Simulation summary

Crystal  Symmetry  Functional  Remark  Transverse speed of sound in a polycrystal [km/s]  Elastic Debye temperature [K]
Mn2Fe3Pt2Ni3  P4mm  PBEsol  not the ground state  3.024  437.6
GaAl4BP6  P3m1  r2SCAN  -  4.513  559.2